First-principles data

PdTa$_{5}$ (space group P4/mmm) by PBEsol → DOS within ~0.2 eV of E$_{F}$ 0.965 states/eV per atom
SnIn$_{2}$AgAu$_{2}$ (space group P$\bar{4}$m2) by PET-OMat-S (machine-learned potential) → bulk modulus K 61 GPa
Sr$_{3}$Si$_{2}$As$_{4}$ (space group C2/c) by r2SCAN+rVV10 → first moment of the normalized strontium partial phonon density of states 111 1/cm, first moment of the normalized silicon partial phonon density of states 323 1/cm, first moment of the normalized arsenic partial phonon density of states 149 1/cm
LuV2Zn4 (space group I4/mmm) by r2SCAN → largest local moment 1.49 Bohr magnetons, saturation magnetic polarisation J$_{s}$ 0.00 T, magnitude of the spin polarization at the Fermi level 0.00 %, lowest energy among non-FM spin configurations, referenced to FM -130.3 meV per magnetic atom
W(111)/monolayer WSi$_{2}$N$_{4}$ contact by r2SCAN+rVV10 → unrelaxed W$_{sep}$ 0.483 J m-2, monolayer–substrate separation 2.89 Å, contact work function 4.34 eV, change in vacuum level upon adsorption of the 2D material -1.03 eV
Nb$_{6}$SI$_{9}$ (space group P$\bar{1}$) by r2SCAN+rVV10 → principal component of the electric field gradient at the sulfur site 4.34 ×10²¹ V/m², EFG asymmetry parameter η at the S site 0.21, magnitude of the S quadrupole coupling constant 7.28 MHz, highest-frequency S NQR line 3.66 MHz
weberite-type TaLa$_{3}$O$_{7}$ by HSE06 → calculated energy gap 5.22 eV; vs observed: band gap = 4.6 eV (orthorhombic weberite)
Pt$_{3}$Y$_{2}$Si$_{2}$ (space group Pbam) by r2SCAN → interband ε$_{2}$ at 0.5 eV 4.6, interband ε$_{2}$ at 0.75 eV 6.3, interband ε$_{2}$ at 1 eV 16, interband ε$_{2}$ at 1.25 eV 16, interband ε$_{2}$ at 1.5 eV 19, interband ε$_{2}$ at 2 eV 24
GaScBr$_{4}$ (space group C2/m) by r2SCAN+rVV10 → hole mass 8° off the c-axis 0.30 m0, m*$_{h}$,b 0.84 m0, valence-band hole effective mass at an angle of 8° to the reciprocal axis a* 1.9 m0
chalcostibite-type copper antimony diselenide, Te substituting for Sb (Te$_{\mathrm{Sb}}$), under the most favorable growth conditions for the defect by r2SCAN+rVV10 with HSE06 band edges → formation energy in the +1 charge state with the Fermi level at the valence band maximum 0.26 eV, formation energy in the 0 charge state with the Fermi level at the valence band maximum 0.91 eV, formation energy in the -1 charge state with the Fermi level at the valence band maximum 1.57 eV
CoZrHfSi$_{2}$ (space group C2/m) by r2SCAN → stiffness coefficient c$_{11}$ 308 GPa, stiffness coefficient c$_{12}$ 127 GPa, stiffness coefficient c$_{13}$ 80.3 GPa, stiffness coefficient c$_{22}$ 271 GPa, stiffness coefficient c$_{23}$ 93.4 GPa, stiffness coefficient c$_{33}$ 321 GPa
Ni0.5Fe1.5B (space group I4/mcm), random alloy by r2SCAN → mean abs. μ$_{spin}$ in Fe spheres 2.43 Bohr magnetons, mean abs. μ$_{spin}$ in Ni spheres 0.40 Bohr magnetons, mean abs. μ$_{spin}$ in B spheres 0.13 Bohr magnetons
KCsTe (space group P4/nmm) by r2SCAN → m$_{h}$* (harmonic average over directions) 1.596 m0
MnPoO$_{3}$ (space group Pnma) by r2SCAN+U → largest local moment 4.22 Bohr magnetons, saturation magnetic polarisation J$_{s}$ 0.00 T, lowest energy among non-FM spin configurations, referenced to FM -27 meV per magnetic atom
KNa2Sn2Br7 (space group Imm2) by r2SCAN+rVV10 → energy above the hull (EAH) 60 meV/atom, crystal binding energy relative to isolated atoms 3.01 eV/atom, density 3.69 g cm⁻³, formation enthalpy with spin-orbit coupling -1.296 eV/atom
marcasite-type iron diselenide, Fe monovacancy (V$_{\mathrm{Fe}}$) by r2SCAN with HSE06 band edges (remark: further charges may be stable) → number of singly occupied orbitals in the 0 charge state 2, number of singly occupied orbitals in the -1 charge state 1, number of singly occupied orbitals in the -2 charge state 0.00
Cs2PbF6 (space group P-3m1) by r2SCAN → average QTAIM charge of Cs 0.94 e, average QTAIM charge of Pb 2.47 e, average QTAIM charge of F -0.72 e
LiNaS (space group P4/nmm) by r2SCAN → specific heat at constant volume at 298 K 1.06 kJ/(kg K)
Ruddlesden–Popper SnCs$_{2}$I$_{2}$Cl$_{2}$ (space group I4/mmm) by r2SCAN+rVV10 → bulk-to-shear modulus ratio 2.60, longitudinal wave speed c$_{L}$ 2.57 km/s, S-wave velocity V$_{S}$ 1.29 km/s, average acoustic velocity 1.45 km/s, Debye temp. 125 K, minimum lattice thermal conductivity 0.24 W/m-K
In$_{2}$Zn$_{3}$As$_{2}$Se$_{2}$S (space group Imm2) by r2SCAN → V/N 24.3 Å³ per atom
LaLiS$_{2}$ (space group P2$_{1}$/c) by r2SCAN → root mean square displacement (RMSD) of S along the crystallographic a axis at 298 K 0.093 Å, rms displacement u$_{rms}$ of S along [010] at T = 298 K 0.092 Å, root-mean-square displacement of sulfur along the c axis at 298 K 0.100 Å
HfCuCd (space group P-62m), on the lattice of HfCuZn by v2-sregTM → DOS within ~0.2 eV of E$_{F}$ 0.631 states/eV per atom
BaMg2Si2O7 (space group C2/c) by r2SCAN → bulk modulus K 69 GPa
HgMgLi$_{2}$F$_{8}$ (space group Cmmm) by r2SCAN → mean Bader basin volume V$_{Bader}$ of Li 3.0 Å³, mean Bader basin volume V$_{Bader}$ of Mg 4.5 Å³, mean Bader basin volume V$_{Bader}$ of Hg 14.2 Å³, mean Bader basin volume V$_{Bader}$ of F 14.2 Å³
AlAu$_{2}$Ti$_{3}$ (space group P4/mmm) by r2SCAN → mean interband ε″ (800–2500 nm) 32
Ga$_{2}$In$_{2}$NSb$_{3}$ (space group R$\bar{3}$m) by HSE12s (remark: doubtful) → DOS within ~0.2 eV of E$_{F}$ 0.401 states/eV per atom
HfCrFe (space group Imma) by r2SCAN → V/N 15.0 Å³ per atom
Ga$_{4}$Pd$_{2}$IrBa (space group R$\bar{3}$m) by r2SCAN → plasma frequency 4.50 eV, Fermi velocity v$_{F}$ (rms) 5.70 ×10⁵ m/s, product of electrical resistivity ρ and carrier mean free path λ 15.4 ×10⁻¹⁶ Ω m², minimum unscreened plasma frequency 2.41 eV, largest principal plasma frequency 5.25 eV, product of bulk resistivity and mean free path (ρ$_{0λ}$) along the optimal axis 12.0 ×10⁻¹⁶ Ω m²
C$_{9}$H$_{21}$Cl$_{2}$N$_{3}$OPt (space group P$\bar{1}$) by r2SCAN+rVV10 shifted to the HSE06 gap → principal refractive index at 589 nm (axis inclined 30° to c) 1.66, refractive index at 589 nm in a direction 35° from the b axis 1.71, refractive index n at 44° from [100] (λ = 589 nm) 1.76
InB$_{3}$N$_{4}$ (space group Cm) by PBEsol → CBM effective mass 0.37 m0
1T-zirconium diselenide (space group P$\bar{3}$m1) by HSE06 with spin–orbit coupling → a-axis electrical conductivity per relaxation time σ/τ of the undoped material at 600 K 0.0045 ×10¹⁸ per Ω m s, a-axis electrical conductivity per relaxation time σ/τ of the undoped material at 900 K 0.12 ×10¹⁸ per Ω m s, intrinsic c-axis conductivity normalised by the relaxation time τ at 600 K 0.0034 ×10¹⁸ per Ω m s, intrinsic c-axis conductivity normalised by the relaxation time τ at 900 K 0.079 ×10¹⁸ per Ω m s
AgCu$_{2}$Zn (space group P4/mmm) by OFR2 → V/N 13.2 Å³ per atom